[SCAN+rVV10] Mn2P (dimanganese phosphide) (I4/mcm): volume of the conventional unit cell = 125.9 Å³, number of atoms in the cell = 12
[PBEsol] KNS3 (R3m): volume of the unit cell (hexagonal axes, 15 atoms) = 337.8 Å³
[LDA] M'-yttrium tantalate (P2/c): unit cell volume = 141.1 Å³, number of formula units Z = 2
[r2SCAN] Pb2Cd2SeTe3 (Pm): unit cell volume = 278.9 Å³, number of formula units Z = 1